Calculated properties

crystal, space group, functional, ΔE_hull [meV per atom], energy of cohesion [eV per atom], mass per unit volume [g cm⁻³], formation energy with SOC [eV per atom]
potassium scandium neptunium telluride K3Sc3NpTe8, R-3m, r2SCAN+rVV10, 29, 4.09, 4.88, -1.392